Calculated properties

| Crystal | Space group | System | Method | Result |
|---|---|---|---|---|
| zinc-blende ZnS | - | - | r2SCAN meta-GGA | max. principal κ<sub>L</sub> (300 K, BTE, r2SCAN) 36.04 W m-1 K-1 |
| cubic Au3 Bi2 La3 Sb2 | I2<sub>1</sub>3 | temperature: 300 | r2SCAN meta-GGA | max. principal κ<sub>L</sub> (300 K, BTE, r2SCAN) 1.42 W m-1 K-1; mean κ<sub>lat</sub> at room temperature with no phonon–isotope scattering (r2SCAN phonon BTE) 1.43 W m-1 K-1; four-phonon contribution to the total scattering rate of heat-carrying phonons at room temperature (BTE, r2SCAN) 4.6 %; cutoff MFP giving half of the total lattice thermal conductivity at room temperature by the BTE with the r2SCAN meta-GGA 51.7 nm; a-axis lattice thermal conductivity at room temperature (r2SCAN, phonon BTE) 1.42 W m-1 K-1; b-axis lattice thermal conductivity at room temperature from the Boltzmann transport equation with r2SCAN 1.42 W m-1 K-1 |